According to HSE06, CsCuPdF5 (Imma, #74) has a largest unsigned sphere-projected magnetic moment among copper sites of 0.84 μ_B.
According to HSE06, Ho2NiB4O10 (P21/c) (remark: 4f moments left out) has a largest unsigned sphere-projected magnetic moment among nickel sites of 1.69 μ_B.
According to HSE06, CsLiCeCl5 (C2/c, #15) has a largest unsigned sphere-projected magnetic moment among cerium sites of 0.98 μ_B.
According to HSE06, Na6CoBr6Cl2 (R-3m, #166) has a largest unsigned sphere-projected magnetic moment among cobalt sites of 2.71 μ_B.
At the HSE06 level, C9H12CuN4O6 (P-1, #2) shows a largest unsigned sphere-projected magnetic moment among copper sites of 0.75 μ_B.
At the HSE06 level, RaAuF6 (P-1, #2) shows a largest unsigned sphere-projected magnetic moment among gold sites of 0.41 μ_B and a largest unsigned sphere-projected magnetic moment among fluorine sites of 0.21 μ_B.
According to HSE06, MnVI4 (P2/m) has a largest unsigned sphere-projected magnetic moment among manganese sites of 4.62 μ_B and a largest unsigned sphere-projected magnetic moment among vanadium sites of 2.70 μ_B.